Computed values

Compound & Symmetry & Functional & n-type DOS effective mass m_d* at the HSE06 level [m_0] \\
\hline
Ca2HfN4Sn & R-3m & HSE06 with spin-orbit coupling where it matters, at 300 K & 1.27 \\